{"compound": "GeMoO4", "space_group": "#109", "method": "r2SCANh", "remark": "the magnetic order is undecided", "magnetic moment [μB/formula unit]": 2.00}
{"compound": "CdSe", "space_group": "#136", "method": "r2SCAN+rVV10", "magnetic moment [μB/formula unit]": 0.00}
{"compound": "hexagonal ZnTe", "space_group": "#186", "method": "r2SCAN+D4", "magnetic moment [μB/formula unit]": 0.00}
{"compound": "Ca3Cd8", "space_group": "Immm", "method": "r2SCAN", "magnetic moment [μB/formula unit]": 0.00}